{"compound": "24R-silicon carbide", "space_group": "No. 160", "system": "B_{Si}", "method": "the study of a defect (r²SCAN, against HSE06's band edges, with one trapped carrier's self-interaction removed)", "impurity formation energy for a Fermi level at the center of the band gap [eV]": 1.64}